Computed values

Task: estimate the DFT (r2SCAN) result for triclinic Dy2CuS2O14Te2 [P-1, #2].
Answer: rms displacement of Dy along the a axis at 298 K 0.078 Å, r.m.s. amplitude of vibration of dysprosium parallel to the b axis at 298 K 0.075 Å, rms thermal displacement of Dy atoms parallel to c at 298 K 0.080 Å, rms displacement of Cu along the a axis at 298 K 0.073 Å, r.m.s. amplitude of vibration of copper parallel to the b axis at 298 K 0.097 Å and rms thermal displacement of Cu atoms parallel to c at 298 K 0.090 Å

Task: estimate the DFT (r2SCAN) result for orthorhombic BaMn2O8 [Fddd, #70].
Answer: rms displacement of O along the a axis at 298 K 0.088 Å, r.m.s. amplitude of vibration of oxygen parallel to the b axis at 298 K 0.132 Å and rms thermal displacement of O atoms parallel to c at 298 K 0.129 Å

Task: estimate the r²SCAN+rVV10 result for tetragonal InHg2AgTe4 [I-42m, #121].
Answer: rms thermal displacement of Ag atoms parallel to c at 298 K 0.182 Å, Ag RMS displacement ⊥ c at 298 K 0.192 Å, rms thermal displacement of Hg atoms parallel to c at 298 K 0.203 Å, Hg RMS displacement ⊥ c at 298 K 0.193 Å, rms thermal displacement of In atoms parallel to c at 298 K 0.134 Å and In RMS displacement ⊥ c at 298 K 0.143 Å

Q: What does DFT (r2SCAN) give for tetragonal In3Rb2 [I4/mmm, #139]?
A: The rms thermal displacement of Rb atoms parallel to c at 298 K is 0.196 Å, the Rb RMS displacement ⊥ c at 298 K is 0.223 Å, the rms thermal displacement of In atoms parallel to c at 298 K is 0.234 Å and the In RMS displacement ⊥ c at 298 K is 0.150 Å.